Simulation summary

## orthorhombic Nb2NaKO6 (space group Amm2)
r²SCAN results
ΔHf: -2.7 eV per atom

## vertical TeO2/ZrNBr heterostructure of monolayers
r²SCAN+rVV10 results
interlayer binding energy per unit area: 14.1 meV/Å²
interlayer spacing: 3.14 Å
interface dipole barrier: 0.0258 eV